Simulation summary

Calculations on NaS (space group Immm) with r2SCAN meta-GGA yield a unit cell volume (8 atoms) of 185.0 Å³.
Calculations on Cu₂CaSiS₃Se (space group Cm) with PET-MAD-S 1.6+D3(BJ) (machine-learned potential) yield a unit cell volume (16 atoms) of 316.6 Å³.
With r2SCAN meta-GGA, we obtain for PbMg(CO₃)₂ (space group R3̄) a unit cell volume (hexagonal axes) of 348.9 Å³ and a number of atoms in the cell of 30.
With HSE06 hybrid DFT, we obtain for LaIn₇Ga₁₆N₂₄ (space group Pm) a unit cell volume of 612.5 Å³ and a number of atoms in the cell of 48.
Calculations on BeTlCl₃ (space group C2/m) with PET-OMat-S (machine-learned potential) yield a unit cell volume of 553.8 Å³, a number of formula units Z of 4 and a volume per atom of 27.69 Å³.
Calculations on TlAlS₂ (space group I4̄2d) with r2SCAN meta-GGA yield a unit cell volume of 403.0 Å³, a number of atoms in the cell of 16 and a volume per atom of 25.19 Å³.
With DFT (PBEsol), we obtain for In₆PNAs₂Sb₂ (space group Cm) a unit cell volume of 647.5 Å³ and a number of atoms in the cell of 24.
Calculations on MgGeSi2N4 (space group I-4) with DFT-LDA yield a unit cell volume of 178.6 Å³ and a number of atoms in the cell of 16.
With DFT (PBEsol), we obtain for TiNb₂MoN₄ (space group P3m1) a unit cell volume (Z = 1) of 81.27 Å³.
Calculations on Co₇Ge (space group Fm3̄m) with r2SCAN meta-GGA yield a unit cell volume of 357.6 Å³, a number of atoms in the cell of 32 and a volume per atom of 11.17 Å³.
With vdW-DF-cx, we obtain for AlBN₂ (space group Amm2) a unit cell volume of 81.93 Å³ and a number of formula units Z of 2.
With PET-OMAD-S (machine-learned potential), we obtain for W₂MoSi (space group P4₂/mmc) a unit cell volume of 116.8 Å³ and a number of atoms in the cell of 8.
Calculations on MoO₂(OH)₂ (space group Fmm2) with r²SCAN+D4 yield a unit cell volume of 297.6 Å³ and a number of formula units Z of 4.
Calculations on GeSi₃O₈ (space group P4̄) with PET-OMat-S (machine-learned potential) yield a unit cell volume of 188.0 Å³, a number of formula units Z of 1 and a volume per atom of 15.67 Å³.
Calculations on L21 Co₂ZrAl with DFT (PBE) yield a unit cell volume of 223.7 Å³ and a number of atoms in the cell of 16.
With SevenNet-l3i5 (machine-learned potential), we obtain for Ca₃Zn₂As₄ (space group C2/m) a unit cell volume of 409.6 Å³ and a number of formula units Z of 2.